We ran r²SCAN + spin-orbit coupling on RbCuBr6 (P-1) and found that its r2SCAN E_g w/ SOC is 0.13 eV.
We ran DFT-r2SCAN on orthorhombic chromium cobalt boride Cr2CoB2 (Immm) and found that its calculated bandgap energy is 0.00 eV.
When monoclinic promethium protactinium selenide PmPaSe4 (C2/m) is calculated with r²SCAN+rVV10, the m*_DOS,h is 0.69 m0, the N_v at 300 K is 1.4e+19 per cm³ and the splitting of the top two valence bands is 0.66 eV.
When YSbO4 (I41/amd) is calculated with HSE06+BSE, the E_B of the lowest-lying direct exciton is 0.896 eV, the excitation energy of the lowest-lying bright excitonic state is 3.823 eV and the n at 589 nm including e–h interaction is 1.978.
When orthorhombic Fe2Ni3Pt3 intermetallic (Pmmm) is calculated with DFT-r2SCAN, the V_zz at the Fe nucleus is 2.01 ×10²¹ V/m² and the Fe-site field-gradient asymmetry parameter is 0.93.
We ran r²SCAN+rVV10 on monoclinic silver magnesium chloride Ag5MgCl12 (C2/m) and found that its shortest Ag–Cl distance is 2.42 Å and its shortest Mg–Cl distance is 2.44 Å.
We ran r²SCAN+U on orthorhombic potassium iron chloride KFeCl3 (Pnma) and found that its average electron effective mass is 48.00 m0.
When cubic MgIrPdIn intermetallic (F-43m) is calculated with DFT-r2SCAN, the spectral reflectance R(λ) at 450 nm is 49 %, the spectral reflectance R(λ) at 550 nm is 57 %, the spectral reflectance R(λ) at 633 nm is 58 % and the spectral reflectance R(λ) at 650 nm is 59 %.
When a freestanding sheet of monoclinic Sn3TaSSe7 (Pm) (1L nanosheet) is calculated with BEEF-vdW, the energy of cleavage is 0.19 J/m².
When tetragonal W2SrSi2C (P4/mmm) is calculated with DFT-r2SCAN, the avg. Im ε_inter for λ from 800 to 2500 nm is 20.
We ran r²SCAN+D3(BJ)-ATM on a freestanding sheet of monoclinic Ti2Hf3S2Se8 (C2/m) (2L) and found that its E_vac − E_CBM is 5.44 eV.
When La2Au2In (P4/mbm) is calculated with DFT-r2SCAN, the density of states at the Fermi level is 0.68 per eV per atom.
When monoclinic Y4Cu2In5 intermetallic (P2/m) is calculated with DFT-r2SCAN, the bulk modulus K is 66 GPa.
When mobile holes (h⁺) in monoclinic cadmium zinc telluride CdZnTe2 (Cm) is calculated with HSE06 + spin-orbit coupling, the maximum power factor divided by relaxation time at 300 K is 4.9 ×10¹⁰ W/(m K² s), the maximum power factor divided by relaxation time at 600 K is 15 ×10¹⁰ W/(m K² s) and the maximum power factor divided by relaxation time at 900 K is 26 ×10¹⁰ W/(m K² s).
We ran r²SCAN+U on cubic cesium strontium nickel fluoride Cs2SrNiF6 (Fm-3m) and found that its formation energy is -3.17 eV atom⁻¹.
We ran DFT-r2SCAN on monoclinic Zn2BO4H (P2_1) (300 K) and found that its lattice contribution to the thermal conductivity along c within one grain of size 100 nm is 1.9 W m⁻¹ K⁻¹.